Simulation summary

formula  space group  case  functional  frequency of the most intense IR-active phonon from 150 to 250 cm⁻¹ [cm-1]  band strength A of the most intense infrared absorption within 150–250 cm⁻¹ [km/mol per formula unit]  total IR intensity per unit volume between 150 and 250 cm⁻¹ [km/mol per Å³]  intensity of the strongest IR band in the 150–250 cm⁻¹ region relative to the total IR intensity at all frequencies [%]  highest Γ-point phonon frequency without LO–TO splitting [cm-1]
Mg5ZnO6  C2/m  window: 150 250  r2SCAN  192  97  2.37  1  575